InAl3As4 (space group P-43m, no. 215) / PET-OMAD-S (machine-learned potential) / cell volume: 192.9 Å³ / number of formula units Z: 1